Task: estimate the MACE-MPA-0 (machine-learned potential) result for Ga3Co4Hf (P4/mmm).
Answer: cell volume V (8 atoms) 102.3 Å³ and volume per atom 12.79 Å³

Task: estimate the r²SCAN result for Ag2ZrSe2O6F2 (Cmce).
Answer: cell volume V (104 atoms) 1464 Å³

Q: What does rev-vdW-DF2 give for RuI3 (P63/mcm)?
A: The cell volume V (Z = 2) is 255.1 Å³ and the volume per atom is 31.89 Å³.

Q: What does PET-OMat-S (machine-learned potential) give for ZnAg2SiTe4 (I-42m)?
A: The cell volume V (16 atoms) is 493.7 Å³ and the volume per atom is 30.85 Å³.

Q: What does PET-MAD-S 1.6+D3(BJ) (machine-learned potential) give for IrSbAs (P21/c)?
A: The cell volume V is 237.0 Å³ and the number of atoms in the cell is 12.

Task: estimate the HISS result for SnTaHf2 (Cmcm).
Answer: cell volume V (16 atoms) 326.0 Å³

Task: estimate the PET-OMat-S+D3(BJ) (machine-learned potential) result for SiSe2 (P6222).
Answer: cell volume V (Z = 3) 283.5 Å³

Task: estimate the HSE result for ZnHg2CdS4 (Cm).
Answer: cell volume V 387.4 Å³ and number of formula units Z 2

Q: What does AM05 give for tetragonal GeO2?
A: The cell volume V is 58.20 Å³ and the number of atoms in the cell is 6.

Q: What does HSEsol give for Mo2WVSi8 (Pmmm)?
A: The cell volume V (12 atoms) is 154.5 Å³.

Q: What does r²SCAN give for AlGaBAs3 (Cm)?
A: The cell volume V is 234.3 Å³, the number of atoms in the cell is 12 and the volume per atom is 19.53 Å³.

Task: estimate the SevenNet-l3i5 (machine-learned potential) result for SnInCuCo3 (P3m1).
Answer: cell volume V (6 atoms) 83.93 Å³ and volume per atom 13.99 Å³

Q: What does r²SCAN give for Ca2SrS3 (P-3m1)?
A: The cell volume V (Z = 1) is 147.3 Å³.

Task: estimate the r²SCAN result for Ni7Fe5 (C2/m).
Answer: cell volume V (Z = 2) 266.4 Å³

Q: What does GGA-PBEsol give for Sr2Cu2CoO2Se2 (I4/mmm)?
A: The cell volume V (Z = 2) is 289.3 Å³.

Task: estimate the r²SCAN result for Si7Ge (R3).
Answer: cell volume V (hexagonal axes) 446.7 Å³ and number of formula units Z 3